## AlPd₆Ti₅ (space group Immm)
DFT (r2SCAN) results
unit-cell volume (Z = 2): 365.5 Å³
volume per atom: 15.23 Å³

## Cu₃Ni₄Co₃ (space group P3m1)
DFT (PBEsol) results
volume of the unit cell: 106.6 Å³
number of atoms in the cell: 10
volume per atom: 10.66 Å³

## Ru₃NiSr₂Ge₄ (space group C222)
MACE-MPA-0 (machine-learned potential) results
unit cell volume (20 atoms): 393.6 Å³
volume per atom: 19.68 Å³

## CaBaPCl (space group R3m)
DFT (PBEsol) results
unit-cell volume (hexagonal axes): 350.1 Å³
number of atoms in the cell: 12

## TaSbO₅ (space group Pm)
DFT-LDA results
cell volume V (Z = 1): 94.74 Å³

## Nb₃P (space group P4₂/n)
DFT (r2SCAN) results
volume of the unit cell: 526.1 Å³
number of formula units Z: 8
volume per atom: 16.44 Å³

## Cu₄PtLa (space group F4̄3m)
DFT (r2SCAN) results
conventional cell volume: 367.4 Å³
number of atoms in the cell: 24

## SnSiO4 (space group I-4)
DFT (PBEsol) results
conventional cell volume: 212.8 Å³
number of formula units Z: 2